crystal & symmetry & case & theory & remark & result \\
\hline
Rb$_{2}$PoSe$_{4}$ & C2/m & - & r²SCAN+rVV10 shifted to the HSE06 gap & - & calculated optical absorption onset relative to E$_{g}$ 0.27 eV; direct absorption onset at α = 10 μm⁻¹ 2.23 eV; direct absorption coefficient at 589 nm 7.2 per μm; ideal solar cell efficiency for a 0.5 μm thick absorber with direct absorption only 20.6 % \\
Ni5O8 & R-3m & - & r²SCAN+U & - & mean on-site force constant Φ$_{ii}$ of Ni 444 N/m; mean on-site force constant Φ$_{ii}$ of O 257 N/m \\
CsGdHgSe$_{3}$ (cesium gadolinium mercury selenide) & Cmcm & - & r²SCAN+rVV10 shifted to the HSE06 gap & - & index of refraction along a at a wavelength of 589 nm 2.68; refractive index n along [010] at λ = 589 nm 2.50; refractive index along the c axis at 589 nm 2.79 \\
intermetallic La$_{8}$FeIn$_{2}$ & C2/m & - & r2SCAN & - & ΔE$_{f}$ -0.2 eV per atom \\
Hg$_{3}$ZrSe$_{2}$Cl$_{6}$ & P2$_{1}$/c & - & r²SCAN+rVV10 & - & conduction-band effective mass at 8° from the normal to the (001) plane 0.99 m_e; effective electron mass in the b direction 1.0 m_e; m$_{e}$* at 8° from a 1.7 m_e \\
junction between ZnO and Mg$_{0.1875}$Zn$_{0.8125}$O grown on GaN(10$\bar{1}$0) & - & - & HSE06 + SOC & this method failed a lab check: barrier for holes & valence-band edge of ZnO above that of Mg$_{0.1875}$Zn$_{0.8125}$O 0.139 eV \\
YCuSe2 & C2/m & - & LDA (VWN) & - & calculated energy gap 1.1 eV \\
Ag$_{2}$F(01$\bar{1}$1)/CrB(010) junction & - & - & r²SCAN+rVV10 & - & work per unit area to separate the interface into two free surfaces 2.64 J/m²; shortest film–substrate distance 1.95 Å; work function difference (Ag$_{2}$F minus CrB) 0.450 eV \\
Rb$_{2}$MoS$_{4}$ (rubidium molybdenum sulfide) & Pnma & (001) surface plane & r²SCAN+rVV10 & - & surface ionization potential (IP) 5.2 eV \\
TeSO$_{4}$ & C2/c & - & r²SCAN+rVV10 & - & energy above the hull (EAH) 163 meV/atom; E$_{coh}$ 3.86 eV per atom; crystal density 3.32 g/cm3; E$_{form}$ (SOC) -1.023 eV per atom \\
Cu2PtSe4 & Imma & - & HSE06 & - & calculated energy gap 0.0 eV \\
intermetallic Ti$_{5}$ZnAl$_{2}$ & I4/mmm & - & r2SCAN & - & Re ε$_{r}$ at 633 nm wavelength -2.2; imaginary permittivity ε″ at 633 nm 18 \\